{"formula": "a-Zr₀.₇₆Y₀.₁₆La₀.₀₈O₁.₈₈", "xc": "r²SCAN", "remark": "a learned potential made the glass", "ε(0)": 22.001}